Computed values

With r2SCAN, we obtain for a Mg interstitial in HfNb5C4 (C2/m, no. 12) a Mg binding energy (one added atom) of -4.67 eV, an insertion voltage for a single Mg atom of -2.33 V, an effective volume of one added magnesium atom of 13.1 Å^3 and a change in total magnetic moment of the cell on adding one Mg atom of 0.00 μB. With PET-OMAD-S (machine-learned potential), we obtain for Zr3Pd4Bi3As (I222) a shear modulus (VRH average) of 32.82 GPa, an aggregate Young's modulus Y (VRH) of 88.72 GPa, a maximum zone-centre vibrational frequency of the computational cell of 209.6 1/cm, an energy relative to the composition-weighted average of Zr3Pd4As4 and Zr3Pd4Bi4 in their I-42m forms of 26.70 meV/atom, a Voigt-Reuss-Hill Poisson ratio ν_VRH of 0.351 and an aggregate compressional wave velocity V_P of 3.928 km/s. Calculations on Pd8Si2Sb (C2/m, no. 12) with r2SCAN yield a PDOS(E_F) of palladium 4d orbitals per eV per atom of Pd of 0.26, a PDOS(E_F) of silicon 3p orbitals per eV per atom of Si of 0.40, a PDOS(E_F) of antimony 5s orbitals per eV per atom of Sb of 0.080 and a PDOS(E_F) of antimony 5p orbitals per eV per atom of Sb of 0.47. Calculations on Hg2NiPoO6 (R-3, no. 148) with r2SCAN+U yield a mercury 5d occupation number per atom of 9.9, a Hg 5d-band center vs. E_F (occupied states) of -4.97 eV, a nickel 3d occupation number per atom of 8.1, a Ni 3d-band center vs. E_F (occupied states) of -2.72 eV, a polonium 6p occupation number per atom of 1.4 and a Po 6p-band center vs. E_F (occupied states) of -5.15 eV. Calculations on YPt9Al2 (P4/mmm, no. 123) with r2SCAN yield a R(450 nm) of 64 %, a R(550 nm) of 59 %, a R(633 nm) of 56 % and a R(650 nm) of 54 %. With TASK, we obtain for β-gallium monosulfide a calculated bandgap of 2.73 eV. Experimentally, GaS (P63/mmc) has a band gap of 2.53 eV. With r2SCAN+rVV10, we obtain for Ti2Fe2Rh2GaAl (P-4m2, no. 115) (+6.75% shear, axes [100] and [001]) an E_strained − E_unstrained of 24.89 meV/atom and a shear stress of 9.112 GPa. With r2SCAN, we obtain for Ca2CuO2Br (R-3m, no. 166) a principal EFG component V_zz at the Br site of 8.05 ×10²¹ V/m², a η_Q(Br) of 0.00, a modulus of the bromine nuclear quadrupole coupling e²Qq/h of 60.1 MHz and a highest zero-field quadrupole resonance frequency of the Br nuclei of 30.1 MHz. With r2SCAN, we obtain for ZrN (zirconium(III) nitride) (P6_3/mmc, no. 194) an ε_misfit on ZnO(0001) (best match with symmetry retained) of 0.60 %, a minimum coincidence cell area A_min on ZnO(0001) for misfit up to 2% of 9.00 Å², an epitaxial strain on ZnO(0001) (best simple symmetry-preserving lattice match) of 0.60 % and a misfit strain for the best simple lattice match to ZnO(0001) of 0.60 %. With r2SCAN + SOC, we obtain for electrons in the conduction band of Zr2NiRuBi2 (I-42d, no. 122) (remark: The undoped crystal's own electrons and holes change the coefficient by 10 μV/K or more up to 10¹⁸ per cm³ at 600 K and up to 10¹⁹ at 900 K, and the second set's often at heavier doping and lower temperature too. Those values hang on the gap, and on giving electrons and holes the same relaxation time. HSE06 gives these bands a gap of 0.67 eV) a thermopower at 900 K for a doping level of 1e+18 cm⁻³ of -85 μV K⁻¹, a thermopower at 900 K for a doping level of 1e+19 cm⁻³ of -274 μV K⁻¹, a thermopower at 900 K for a doping level of 1e+20 cm⁻³ of -267 μV K⁻¹ and a thermopower at 900 K for a doping level of 1e+21 cm⁻³ of -104 μV K⁻¹. Calculations on ordered Cs0.5Rb0.5F2 (P4/mmm, no. 123) with r2SCAN yield a calculated bandgap of 0.00 eV. Calculations on B on Si's site in Si5O(PO4)6 (R-3) (site 6c at 0 0 0.43, in the growth that favours it most) with r2SCAN with HSE06 band edges (remark: further charges may be stable) yield a formation energy (charge 0, Fermi level at VBM) of 1.68 eV and a formation energy (charge -1, Fermi level at VBM) of 3.72 eV. With PBEsol, we obtain for Hf2Al (100) (I4/mcm, no. 140) (13.5-Å-thick slab) a density of electronic states g(E) within roughly 0.2 eV on either side of the Fermi level of 1.000 states/eV per atom. Calculations on MgInTeI (R3m, no. 160) (temperature: 300) with Boltzmann equation in PET-MAD, on a structure that the potential relaxed and DFT didn't yield a mean relative phonon linewidth at room temperature (BTE, machine-learning potential) of 32.10 %. With HSE06, we obtain for CsSrTmBr6 (P312, no. 149) (remark: 4f levels left out) a calculated bandgap of 6.04 eV. Calculations on P2/c InNbO4(010) on F-43m BeSe(110) with r2SCAN+rVV10 yield an interface separation energy of 1.21 J m-2, a shortest nearest-neighbour distance across the interface of 1.55 Å and an interface dipole barrier of -1.27 eV. Calculations on La5AlSi2O13 (P21/m) with HSE06 yield a calculated bandgap of 6.13 eV. With r2SCAN, we obtain for La2RuIr3Si4 (P-4m2) a (ρλ)_max (worst transport axis) of 63.8 ×10⁻¹⁶ Ω m². With r2SCAN with HSE06 band edges, we obtain for a Li atom occupying a Sr lattice site in Sr2In2O5 (C2/m, no. 12) (remark: further charges may be stable) a ZPL (e⁻ capture at q = 0) of 2.00 eV, a Franck-Condon shift d_FC for capture of an electron by a center of charge 0 of 0.90 eV, an average phonon energy ⟨ħω⟩ for electron trapping at a defect of charge 0 of 46 meV, a lower limit on the Huang–Rhys factor for electron capture by a center of charge 0 of 19.6, a classical barrier for electron capture by multiphonon emission at a center of charge 0 of 0.33 eV and a luminescence band maximum for radiative capture of an electron by the defect with charge 0 of 1.09 eV. Calculations on Ti5SiB2 (I4/mcm, no. 140) with r2SCAN yield an imaginary part of the dielectric constant due to interband transitions at 0.5 eV of 60, an imaginary part of the dielectric constant due to interband transitions at 0.75 eV of 40, an imaginary part of the dielectric constant due to interband transitions at 1 eV of 27, an imaginary part of the dielectric constant due to interband transitions at 1.25 eV of 21, an imaginary part of the dielectric constant due to interband transitions at 1.5 eV of 20 and an imaginary part of the dielectric constant due to interband transitions at 2 eV of 21. With vdW-DF2, we obtain for Mg4Pt2PdAg (R-3m, no. 166) (remark: doubtful: it includes the strain energy of another functional's geometry) a formation energy per atom of -0.75 eV/atom. Calculations on Ca3Zn2P4 (C2/m, no. 12) (absolute temperature 300 K) with r2SCAN yield a lattice thermal conductivity κ_L of an individual 100 nm crystallite along the a axis of 2.4 W m-1 K-1, a lattice thermal conductivity κ_L of an individual 100 nm crystallite along the b axis of 3.6 W m-1 K-1 and an intragrain lattice thermal conductivity along c for a grain size of 100 nm of 2.3 W m-1 K-1. Calculations on C8H9NO3 (P21) with r2SCAN+rVV10 yield a m_h* normal to the bc plane of 1.6 m0, a hole effective mass along the b axis of 2.5 m0 and a hole effective mass along the c axis of 8.3 m0. Calculations on VNb3C2N2 (P3m1, no. 156) with BEEF-vdW yield a formation energy per atom of -0.62 eV/atom. With r2SCAN, we obtain for a Ca atom occupying a Mg lattice site in wolframite-type magnesium molybdate (1 of 4 replaced) an a-axis length of 4.791 Å, a b-axis lattice constant of 5.746 Å, a c lattice constant of 4.963 Å, an average distance from the dopant site to its 6 nearest neighbors of 2.276 Å and a change in average atomic volume of 4.830 %. With r2SCAN, we obtain for YMg11Cu (C2/m) a principal EFG component V_zz at the Y site of -0.78 ×10²¹ V/m², a η_Q(Y) of 0.76, a principal EFG component V_zz at the Cu site of -1.00 ×10²¹ V/m², a η_Q(Cu) of 0.20, a modulus of the copper nuclear quadrupole coupling e²Qq/h of 5.34 MHz and a highest zero-field quadrupole resonance frequency of the Cu nuclei of 2.69 MHz. Calculations on CaLa4Ru2 (P2_1/m, no. 11) with r2SCAN yield a formation energy per atom of -0.20 eV/atom. With r2SCAN shifted to the HSE06 gap, we obtain for Ca2SiO4 (calcium orthosilicate) (P2_1/m, no. 11) a zero-frequency electronic refractive index of 1.70, an electronic dielectric constant of 2.89, a 589 nm refractive index of 1.72, a zero-frequency electronic birefringence Δn(0) of 0.037, an optical birefringence at 589 nm of 0.038 and a constringence of 59. In experiments on Ca2SiO4 (larnite, P21/c), the size of the birefringence is 0.023 (at 589 nm). In experiments on Ca2SiO4 (β (larnite), P21/c), the refractive index is 1.715 (at 589 nm). Calculations on PdMgF6 (R-3) with PET-OMAD-S (machine-learned potential) yield a lowest Γ-point phonon frequency excluding acoustic modes (imaginary reported as negative) of 129.8 1/cm, a mean κ_lat (T = 300 K) of 8.839 W m-1 K-1, a κ_lat ⊥ c at room temperature of 7.660 W m-1 K-1, a c-axis κ_lat at room temperature of 11.20 W m-1 K-1 and an isotropic average of the lattice thermal conductivity tensor at room temperature in the absence of isotopic disorder of 8.895 W m-1 K-1. With r2SCAN, we obtain for FeCo4Ge (C2/m, no. 12) an elastic stiffness constant C44 of 130 GPa, an elastic stiffness constant C55 of 99.6 GPa, an elastic stiffness constant C66 of 140 GPa, an elastic stiffness constant C15 of -37.7 GPa, an elastic stiffness constant C25 of 2.2 GPa and an elastic stiffness constant C35 of 41.9 GPa. With r2SCAN, we obtain for Ba2IrAuGe (P4/nmm, no. 129) a principal EFG component V_zz at the Ge site of -1.79 ×10²¹ V/m², a η_Q(Ge) of 0.00, a modulus of the germanium nuclear quadrupole coupling e²Qq/h of 8.50 MHz and a highest zero-field quadrupole resonance frequency of the Ge nuclei of 1.42 MHz. With LDA, we obtain for YScPdAg (Amm2) a density of electronic states g(E) within roughly 0.2 eV on either side of the Fermi level of 0.694 states/eV per atom and a mean magnitude of the group velocity on the Fermi surface of 3.739 10⁵ m/s.